{"formula": "CaGePt", "sg": "P213", "xc": "r²SCAN", "unit cell volume [Å³]": 269.2, "number of formula units Z": 4}
{"formula": "O6ScSr2Ta", "sg": "P4/mmm", "xc": "GGA-PBEsol", "unit cell volume (Z = 1) [Å³]": 132.1}
{"formula": "Se4SiZr", "sg": "I41/a", "xc": "r²SCAN", "unit cell volume [Å³]": 535.3, "number of atoms in the cell": 24}
{"formula": "Ca4I12LiNaRb2", "sg": "C2/m", "xc": "r2SCAN+rVV10", "unit cell volume [Å³]": 3407, "number of formula units Z": 4}
{"formula": "Ag2ZnSiO4", "sg": "I-42m", "xc": "r2SCAN+D3(BJ)-ATM", "unit cell volume [Å³]": 203.0, "number of formula units Z": 2}
{"formula": "Ag3Au2In", "sg": "P1", "xc": "SevenNet-l3i5 (machine-learned potential)", "unit cell volume [Å³]": 112.0, "number of atoms in the cell": 6}
{"formula": "Nb4RuTa4", "sg": "I4/mmm", "xc": "r²SCAN", "unit cell volume [Å³]": 312.5, "number of formula units Z": 2}
{"formula": "Al2Ti3Zn2", "sg": "I4/mmm", "xc": "r²SCAN", "unit cell volume (Z = 2) [Å³]": 218.3}
{"formula": "Au2U", "sg": "P6/mmm", "xc": "HSE", "remark": "not the ground state; doubtful: it relaxed to a cell whose proportions differ from the given one's by over 8%", "unit cell volume [Å³]": 63.55, "number of formula units Z": 1}
{"formula": "Hf3N4", "sg": "R-3m", "xc": "mBEEF", "unit cell volume (hexagonal axes) [Å³]": 247.0, "number of atoms in the cell": 21}
{"formula": "InGaZnO4", "sg": "R3m", "xc": "MACE-MPA-0 (machine-learned potential)", "unit cell volume (hexagonal axes) [Å³]": 256.4, "number of formula units Z": 3, "volume per atom [Å³]": 12.21}
{"formula": "layered double perovskite CuLa2O6Sn", "xc": "r²SCAN", "unit cell volume (Z = 4) [Å³]": 522.0}
{"formula": "HfS2Se2Ti", "sg": "P2/m", "xc": "vdW-DF2", "unit cell volume [Å³]": 148.2, "number of atoms in the cell": 6, "volume per atom [Å³]": 24.69}
{"formula": "PSU", "sg": "P4/nmm", "xc": "GGA-PBEsol", "unit cell volume [Å³]": 107.1, "number of atoms in the cell": 6}
{"formula": "GeO4Si", "sg": "I-4", "xc": "r²SCAN", "unit cell volume [Å³]": 183.4, "number of formula units Z": 2}
{"formula": "BiSe3Tl3", "sg": "R3m", "xc": "LDA", "unit cell volume (hexagonal axes, Z = 3) [Å³]": 600.9, "volume per atom [Å³]": 28.61}
{"formula": "AlCuHg2Se4", "sg": "I-42m", "xc": "PET-OMat-S (machine-learned potential)", "unit cell volume [Å³]": 419.0, "number of atoms in the cell": 16, "volume per atom [Å³]": 26.19}
{"formula": "As2EuRh2", "sg": "I4/mmm", "xc": "r²SCAN", "unit cell volume (10 atoms) [Å³]": 191.0}
{"formula": "CoV7", "sg": "I4/mmm", "xc": "GGA-PBEsol", "unit cell volume (Z = 2) [Å³]": 198.9}
{"formula": "At2Zn", "sg": "P-3m1", "xc": "r2SCAN+D3(BJ)", "unit cell volume (Z = 1) [Å³]": 104.8, "volume per atom [Å³]": 34.95}
{"formula": "AlBr4HgK", "sg": "Imma", "xc": "r2SCAN+rVV10", "unit cell volume [Å³]": 1007, "number of formula units Z": 4}
{"formula": "Si4Ta2TiV", "sg": "Pmm2", "xc": "r²SCAN", "unit cell volume [Å³]": 119.1, "number of formula units Z": 1}
{"formula": "Ag2V3", "sg": "I4/mmm", "xc": "r²SCAN", "unit cell volume [Å³]": 148.8, "number of formula units Z": 2, "volume per atom [Å³]": 14.88}
{"formula": "Pd6Rh2TeZn6", "sg": "P4mm", "xc": "r²SCAN", "unit cell volume [Å³]": 224.4, "number of formula units Z": 1}